First-principles data

Crystal & Space group & Case & Method & Remark & Result \\
\hline
Y$_{2}$Cr$_{2}$C$_{3}$ & No. 12 & - & r²SCAN & - & mean Y on-site force constant 164 N/m; mean Cr on-site force constant 316 N/m; mean C on-site force constant 185 N/m \\
Mg(NH$_{3}$)(H$_{5}$BN)$_{2}$ & No. 14 & (110) surface plane, terminated by a half-occupied layer of H over a half-occupied layer of H, HB, 2 H (out of H$_{2}$B), a half-occupied layer of N$_{2}$H$_{4}$, a half-occupied layer of H, a half-occupied layer of N$_{2}$H$_{4}$, B (out of H$_{2}$B), a half-occupied layer of H, 2 H, 2 H, MgN$_{2}$, a half-occupied layer of H and MgH$_{2}$, from the bulk band edges & HSE06 & - & surface ionization potential 7.4 eV \\
YZn$_{10}$Al$_{2}$ & No. 69 & - & r²SCAN & - & bandwidth of hyperbolic dispersion 0.00 eV; mean imaginary part of the interband dielectric function from 800 to 2500 nm 50 \\
Pd$_{2}$Pt$_{4}$Bi & No. 12 & - & r²SCAN & - & real permittivity ε′ at 633 nm -11; imaginary permittivity ε″ at 633 nm 25 \\
wurtzite CdS & - & (10$\bar{1}$0) surface plane, terminated by CdS over CdS & r²SCAN+rVV10 & - & outward relaxation of surface Cd atoms relative to the slab center -0.57 Å; outward relaxation of surface S atoms relative to the slab center 0.19 Å \\
HgP2 & Pna21 & at 600 K & r²SCAN & - & lattice thermal conductivity (κ$_{l}$) along [100] 0.87 W/mK; lattice thermal conductivity along [010] 0.61 W/mK; phonon thermal conductivity parallel to c 1.1 W/mK \\
γ-LiIO$_{3}$ & - & - & r²SCAN & signs depend on the cell's orientation & piezoelectric coefficient d$_{15}$ 77.0 pC/N; piezoelectric coefficient d$_{24}$ 51.6 pC/N; piezoelectric coefficient d$_{31}$ 3.1 pC/N; piezoelectric coefficient d$_{32}$ 1.9 pC/N; piezoelectric coefficient d$_{33}$ 13.1 pC/N \\
V4CAs2N & P-3m1 & - & r²SCAN & - & DOS(E$_{F}$) 0.66 per eV per atom \\
Ba$_{2}$RuIrGe$_{2}$ & No. 115 & - & r²SCAN+rVV10 & - & ε$_{2}$^inter(3 eV) 11; ε$_{2}$^inter(5 eV) 6.5 \\
MgRu$_{5}$Ga$_{6}$ & No. 71 & - & r²SCAN & - & occupation n_4d per Ru atom 7.6; normalized first moment of the occupied Ru 4d projected density of states about E$_{F}$ -2.21 eV; occupation n_4s per Ga atom 1.0; normalized first moment of the occupied Ga 4s projected density of states about E$_{F}$ -7.62 eV; occupation n_4p per Ga atom 2.1; normalized first moment of the occupied Ga 4p projected density of states about E$_{F}$ -4.15 eV \\
Ba$_{3}$Nb$_{2}$O$_{5}$S$_{2}$ & No. 139 & - & r²SCAN & metallic, and in good metals electrons carry most of the heat & Pugh ratio (K/G) 1.71; compressional wave velocity 5.54 km/s; transverse sound velocity 3.18 km/s; average elastic wave velocity v$_{m}$ 3.53 km/s; Debye temperature θ$_{D}$ 405 K; amorphous limit of the lattice thermal conductivity 0.98 W/mK \\
Bi$_{2}$Sb$_{2}$STe$_{5}$ & No. 10 & - & r²SCAN+D3(BJ) & - & formation energy per atom -0.2 eV per atom \\
CsK$_{3}$Au$_{2}$BiSb & No. 6 & - & MGGAC & - & effective mass of electrons 0.38 m_0 \\
TlCu$_{2}$SnF$_{8}$ & No. 2 & - & r²SCAN & - & Cu–F nearest-neighbor distance 1.97 Å; Sn–F nearest-neighbor distance 1.97 Å; Tl–F nearest-neighbor distance 2.76 Å \\
V$_{2}$P$_{5}$O$_{16}$ & No. 13 & - & r²SCAN+U & has imaginary modes; without LO-TO splitting & maximum zone-center phonon frequency (no LO-TO splitting) 1199 1/cm \\
Ca2ScPt7Ge3 & I-4m2 & - & r²SCAN & metallic, and in good metals electrons carry most of the heat & Pugh ratio (K/G) 3.09; compressional wave velocity 4.09 km/s; transverse sound velocity 1.95 km/s; average elastic wave velocity v$_{m}$ 2.19 km/s; Debye temperature θ$_{D}$ 248 K; amorphous limit of the lattice thermal conductivity 0.64 W/mK \\
a-Te-In-Ge (14 at.% In and 11 at.% Ge, balance Te) & - & - & r²SCAN+rVV10 & a learned potential made the glass & phonon heat capacity C$_{v}$(100 K) in the harmonic approximation 0.172 J/g·K; phonon heat capacity C$_{v}$(150 K) in the harmonic approximation 0.190 J/g·K; phonon heat capacity C$_{v}$(200 K) in the harmonic approximation 0.197 J/g·K; phonon heat capacity C$_{v}$(250 K) in the harmonic approximation 0.201 J/g·K; phonon heat capacity C$_{v}$(300 K) in the harmonic approximation 0.203 J/g·K; phonon heat capacity C$_{v}$(400 K) in the harmonic approximation 0.205 J/g·K \\
SrAgGa$_{2}$Al & No. 119 & - & r²SCAN & - & unscreened Drude ħω_p 5.30 eV; unscreened plasma energy (minimum over polarisation directions) 5.11 eV; ħω of the lowest plasmon 12.86 eV; percentage of solar radiation absorbed by an opaque slab 43 %; luminous transmittance T$_{lum}$ for a 10 nm thin film 21 %; bandwidth of hyperbolic dispersion 0.00 eV \\
Sr$_{3}$ZnN$_{2}$O & No. 123 & - & LDA & - & lowest optical phonon frequency at Γ (imaginary shown as negative) 88.32 1/cm \\
YAuGe & No. 186 & - & r²SCAN & - & G 49.1 GPa; E 127 GPa; Poisson's ratio (μ) 0.29; ρ 9.48 g cm⁻³; hydrostatic bulk modulus 95.7 GPa; A$_{U}$ 0.35 \\
Sr6RhPt2 & P-31m & - & r²SCAN & metallic, and in good metals electrons carry most of the heat & Pugh ratio (K/G) 2.24; compressional wave velocity 3.12 km/s; transverse sound velocity 1.65 km/s; average elastic wave velocity v$_{m}$ 1.84 km/s; Debye temperature θ$_{D}$ 165 K; amorphous limit of the lattice thermal conductivity 0.32 W/mK \\
Sr$_{2}$CuSbP & No. 36 & - & r²SCAN+rVV10 & - & Fermi-level DOS including spin-orbit effects 0.36 per eV per atom \\
Ba$_{8}$Al$_{10}$O$_{5}$(BO$_{3}$)$_{12}$ & No. 2 & $\mathrm{H_{i}}$ & HSE06 & - & (+1/−1) thermodynamic transition level above the valence band edge 3.96 eV; (+1/−1) thermodynamic transition level below the conduction band edge 2.29 eV \\
LiIrAg$_{2}$H$_{6}$ & No. 164 & - & r²SCAN & - & Ir–H nearest-neighbor distance 1.68 Å; Ag–H nearest-neighbor distance 1.94 Å; Li–H nearest-neighbor distance 1.99 Å \\